First-principles data

| Compound | Symmetry | System | Functional | Result |
|---|---|---|---|---|
| SrCaYBiO6 | P-4n2 | - | r²SCAN | electron band mass 0.57 m_0 |
| graţianite (Bi2MnS4) | - | - | r²SCAN | hole mass 18° off the a-axis 0.62 m_0; b-axis hole mass mh,b 0.92 m_0; mh at 18° to the (001) plane normal 1.1 m_0 |
| Na3RhCl6 | P-31c | - | r2SCAN shifted to the HSE06 gap | ordinary index no at 589 nm (E ⊥ c) 1.81; nc(589 nm) 1.83 |
| LuUO4 | R-3m, no. 166 | - | HSE | largest sphere-integrated U moment magnitude 0.85 μ_B |
| Mg4ZnO5 | I4/mmm, no. 139 | (001) biaxial strain, ε = +1.2% | rigid-ion Morse (force field) | V/N 9.6 Å3/atom |
| HfIn3 | I4/mmm, no. 139 | - | AM05 | calculated band gap 0.00 eV |
| KLi2I3 | P-4m2, no. 115 | - | r2SCAN+rVV10 | E above hull 20 meV per atom; cohesive energy Ec 2.88 eV atom⁻¹; volumetric mass density 3.53 g/cm3; DFT+SOC formation energy -1.441 eV atom⁻¹ |
| ThCu4Al8 | I4/mmm, no. 139 | (310) slab | r²SCAN | workfunction 4.18 eV |
| Ba7Ta2Nb4O21 | R-3m, no. 166 | - | r²SCAN | net magnetization 0.017 T; spin polarization at EF -26 % |
| CaLaPd4Sn2 | P-6m2 | - | r²SCAN | EFG Vzz (Ca) -1.66 ×10²¹ V/m²; Ca quadrupolar asymmetry parameter ηQ 0.00; magnitude of CQ(Ca) 1.64 MHz; max. NQR freq. (Ca) 0.352 MHz; EFG Vzz (La) -9.18 ×10²¹ V/m²; La quadrupolar asymmetry parameter ηQ 0.00 |
| PbScAlS4 | P21, no. 4 | - | r²SCAN | formation energy from the elements -1.35 eV atom⁻¹ |
| LiBaGaSb2 | I-4m2, no. 119 | - | r2SCAN+rVV10 | E above hull 13 meV per atom; cohesive energy Ec 3.29 eV atom⁻¹; volumetric mass density 5.51 g/cm3; DFT+SOC formation energy -0.796 eV atom⁻¹ |